Compound & Symmetry & Case & Functional & Remark & Result \\
\hline
a-Hf–Si–N–O (18.2 at.% Hf, 18.2 at.% Si, 18.2 at.% N and 45.5 at.% O) & - & Nb replacing Hf (Nb$_{Hf}$), site average & HSE06 & this method failed its lab check in oxides; a learned potential made the glass & U_eff (q = 0) 0.94 eV \\
CrSn(PO$_{4}$)$_{2}$ & No. 11 & - & r2SCAN+U & - & average phonon frequency of the Cr atoms 219 cm⁻¹; average phonon frequency of the Sn atoms 201 cm⁻¹; average phonon frequency of the P atoms 638 cm⁻¹; average phonon frequency of the O atoms 517 cm⁻¹ \\
SrAg6F8 & R-3 & +3% uniaxial strain along [1-100] & PBEsol & - & min. optical phonon freq. at Γ (imag. as negative) 36.03 cm⁻¹ \\
K$_{2}$Ge(IO$_{3}$)$_{6}$ & No. 148 & - & r²SCAN & - & mean net atomic charge of K from Bader analysis 0.90 e; mean net atomic charge of Ge from Bader analysis 2.59 e; mean net atomic charge of I from Bader analysis 2.71 e; mean net atomic charge of O from Bader analysis -1.15 e \\
alpha-quartz germanium dioxide & - & Y replacing Ge (Y$_{Ge}$) & HSE06 & Y_Ge can rearrange into a lower defect; the host may rearrange around Y_Ge(+2); a lower state of Y_Ge(+2) may be missing; shallow levels aren't counted & q$_{max}$ (most positive stable charge) 2 e \\
CaSn$_{3}$S$_{4}$ & No. 65 & - & r²SCAN & - & real part of the dielectric function at 633 nm 14; imaginary permittivity ε″ at 633 nm 11 \\
cesium silver indium chloride double perovskite & - & - & optB88-vdW & - & heat of formation -1.64 eV per atom \\
CsAgPb$_{2}$F$_{8}$ & No. 10 & - & r²SCAN & - & density of states at the Fermi energy including spin-orbit interaction 0.16 per eV per atom \\
CoFeRh$_{4}$S$_{8}$ & No. 216 & - & HSE06 & - & calculated bandgap 1.42 eV \\
RbSrAsCl$_{6}$ & No. 149 & - & r2SCAN+rVV10 shifted to the HSE06 gap & - & refractive index perpendicular to the c axis at 589 nm 1.88; refractive index along the c axis at 589 nm 1.86 \\
Rb$_{2}$TcI$_{4}$Cl$_{2}$ & No. 12 & - & r2SCAN with spin–orbit coupling & - & anisotropy constant K 1.52 MJ/m³; magnetocrystalline anisotropy energy 3.0 meV per magnetic atom \\
YZr5Al3 & P63/mcm & - & r²SCAN & - & bulk modulus 96 GPa \\
Sc$_{3}$Cu$_{4}$Ge$_{2}$ & No. 189 & - & r²SCAN & - & magnitude of C$_{Q}$(Ge) 37.8 MHz; highest nuclear quadrupole resonance frequency of germanium 6.31 MHz \\
amorphous Si61Al39 oxynitride with 60% N & - & - & r2SCAN with HSE06's shift & a learned potential made the glass & calculated E$_{g}$ (Tauc) 5.02 eV; refractive index (633 nm) 1.880 \\
KScS2 & R-3m & electrons & HSE06 with spin–orbit coupling & - & maximum S²σ/τ at 300 K 14 ×10¹⁰ W/(m K² s); maximum S²σ/τ at 600 K 39 ×10¹⁰ W/(m K² s); maximum S²σ/τ at 900 K 69 ×10¹⁰ W/(m K² s) \\
HfNbSi2O7 & C2 & on the lattice of HfVSi2O7 & PBEsol & without LO-TO splitting & top zone-centre optical mode 1221 cm⁻¹ \\